First-principles data

CdSiP2O8 (space group #12); r²SCAN; heat of formation -2.37 eV atom⁻¹
MnMgGe2O6 (space group #15); a test of r2SCAN+U's magnetic order (no splitting calculated); average altermagnetic splitting ⟨ΔE⟩ from HSE06 0.000 eV
Ti4Zr3N7 (space group #12), neutral N-site vacancy (site 4 of 4), 42-atom cell; r²SCAN; electronic density of states near the Fermi level (within about 0.4 eV) 0.411 states/eV per atom
HgPd2Ba2 (space group #71); r2SCAN+rVV10; theoretical energy gap 0.00 eV
ordered RhSn0.5Ge0.5 (space group #14); r²SCAN; D_calc 9.77 g/cm^3; decomposition energy ΔEd (compound minus competing phases) -29 meV per atom; atomisation energy per atom 5.06 eV atom⁻¹; Fermi-level density of states 0.36 per eV per atom
B4N4H3F3 (space group R3); r2SCAN+rVV10; mean atomic volume 8.9 Å³ per atom
scheelite-type rubidium perrhenate; HSE06; theoretical energy gap 5.64 eV
CrCaF4 (space group #2); r2SCAN+U; heat of formation -3.43 eV atom⁻¹
SrCs2I2Cl2 (space group #139); r2SCAN+rVV10; net magnetic moment μ 0.00 μB/atom
ScCdAgI6 (space group #149); r2SCAN+rVV10; net magnetic moment μ 0.00 μB/atom
epsilon-titanium hydride (space group #139); r²SCAN; electronic density of states near the Fermi level (within about 0.2 eV) 0.326 states/eV per atom; mean carrier speed at the Fermi energy 2.799 10⁵ m/s
Li2CN2 (space group I4/mmm), +1.8% shear strain between [100] and [001]; WC; theoretical minimum vertical band gap 3.837 eV